{"formula": "PbSiTe₃", "sg": "P-31m", "xc": "the RPA on a reaction (on r2SCAN's orbitals)", "RPA energy released on O₂ uptake [eV per molecule]": 9.24}